DFT results

Q: What does r2SCAN meta-GGA give for ScCrP (space group P-62m)?
A: The max. atomic-sphere spin moment ms is 2.37 μ_B.